Simulation summary

Ba₂AuIn₅ (Cmcm) / DFT (r2SCAN) / cell volume (32 atoms) 963.5 Å³ / volume per atom 30.11 Å³
BeZrTe (P3̄m1) / r2SCAN+rVV10 / conventional cell volume (Z = 2) 125.9 Å³
HfPt₂S₄Se₂ (P3̄m1) / r2SCAN+rVV10 / cell volume V 190.3 Å³ / number of formula units Z 1
hcp La / r2SCAN+rVV10 / volume of the conventional unit cell 74.23 Å³ / number of atoms in the cell 2
RbB₂F₇ (C2) / r2SCAN+rVV10 / cell volume V (20 atoms) 273.8 Å³ / volume per atom 13.69 Å³
VOs₂ (Pnma) / DFT (r2SCAN) / cell volume 166.1 Å³ / number of atoms in the cell 12
BaSrMg12Zn8 (P-6m2) / DFT (PBEsol) / unit cell volume 464.5 Å³ / number of formula units Z 1
Nb₆RhAu (Pm3̄) / DFT (PBE) / unit cell volume 140.6 Å³ / number of formula units Z 1
ordered Hf₀.₅Zr₀.₅N (P4/mmm) / DFT (r2SCAN) / cell volume V (4 atoms) 47.27 Å³ / volume per atom 11.82 Å³
K₃Fe₄S₈ (C2) / DFT (r2SCAN) / conventional cell volume (30 atoms) 786.9 Å³ / volume per atom 26.23 Å³
YSc₃BN₅ (Imm2) / BEEF-vdW / cell volume 238.6 Å³ / number of formula units Z 2
MgCd2As2 (P-3m1) / DFT (r2SCAN) / unit cell volume (5 atoms) 111.5 Å³
IrCuAl₂ (Fm3̄m) / DFT (PBEsol) / conventional cell volume 212.2 Å³ / number of atoms in the cell 16
Pb₂SnO₄ (P4₂/mbc) / hybrid DFT (HSE06) / volume of the conventional unit cell 495.0 Å³ / number of atoms in the cell 28
PCl₃ (P6₃) / HSE06+D3 / volume of the conventional unit cell (Z = 2) 264.3 Å³
NbIrCu₄ (F4̄3m) / MS1 / unit-cell volume (Z = 4) 297.5 Å³
Sr2Cr(CO3)F5 (P21/c) / r2SCAN+U / unit cell volume (Z = 4) 637.4 Å³ / volume per atom 13.28 Å³
cubic perovskite KTaO₃ / PET-OMat-S (machine-learned potential) / unit cell volume (5 atoms) 65.29 Å³
BeGa₂Se₄ (P4̄2m) / HSE06+D3 / volume of the unit cell (Z = 1) 148.6 Å³
ordered CsMg₀.₅Cd₀.₅Sb₀.₂₅As₀.₇₅ (Fmm2) / DFT (LDA) / volume of the conventional unit cell (48 atoms) 1445 Å³
NaPuW2O8 (I-4) / r2SCAN+U / cell volume 320.9 Å³ / number of atoms in the cell 24 / volume per atom 13.37 Å³
Ru2TiSi (Fm-3m) / DFT (r2SCAN) / cell volume (Z = 4) 211.7 Å³
Ba2AgO2Cl2 (I4/mmm) / DFT (r2SCAN) / volume of the unit cell (14 atoms) 300.3 Å³ / volume per atom 21.45 Å³
CrFeTeO₆ (P4₂nm) / PBE+U / unit cell volume (18 atoms) 198.9 Å³ / volume per atom 11.05 Å³
hexagonal CdS / DFT (PBEsol) / unit cell volume (4 atoms) 99.29 Å³ / volume per atom 24.82 Å³
rock-salt GaN / PBE+D3 / volume of the unit cell (Z = 4) 77.28 Å³ / volume per atom 9.660 Å³
HfSi₅N₈ (I4̄) / GFN1-xTB (tight binding) / unit-cell volume (28 atoms) 308.9 Å³
Hf₁₁N₁₂ (P3̄m1) / DFT (r2SCAN) / unit cell volume 270.2 Å³ / number of atoms in the cell 23
Lu₃Fe₆Ni₂Ga (P6₃/mmc) / DFT (PBE) / cell volume V (Z = 2) 353.8 Å³
orthorhombic SiP (Cmc2₁) / rev-vdW-DF2 / unit cell volume 982.1 Å³ / number of atoms in the cell 48 / volume per atom 20.46 Å³
Pd₂Au₃Sn₂ (C2/m) / DFT (r2SCAN) / cell volume (Z = 2) 256.6 Å³
Mg₂MnAl₂V₃O₂(PO₄)₄(OH)F (P1) / r2SCAN+U / unit cell volume (Z = 1) 396.0 Å³